Calculated properties

Compound & Symmetry & Case & Theory & Result \\
\hline
MgHg$_2$Se$_2$S & Cmc2$_1$, No. 36 & neutral vacant mercury site ($\mathrm{Va_{Hg}}$), Hg-rich & r²SCAN+rVV10 & change in total magnetic moment 0.0 μ_B \\
W$_5$O$_{11}$(PO$_4$)$_2$ & P2$_1$, No. 4 & - & DFT-HSE06 & computed electronic band gap 0.00 eV \\